First-principles data

With r²SCAN+rVV10, we obtain for PSb2SeSr6 (space group P2_1/c) a closest Sr–P contact distance of 2.93 Å, a closest Sr–Se contact distance of 3.03 Å and a closest Sr–Sb contact distance of 3.31 Å.
Calculations on Bi2O7Y2 (space group Fd-3m) with r2SCAN yield a 450 nm reflectance of 17 %, a 550 nm reflectance of 23 %, a 633 nm reflectance of 18 % and a 650 nm reflectance of 18 %.
With r2SCAN, we obtain for Pd2RhSn4 (space group C2/m) a mean atomic volume of 20.6 Å³/atom.
With r2SCAN, we obtain for a (312)-oriented chalcopyrite cadmium tin diarsenide surface a specific surface energy of 0.66 J m⁻².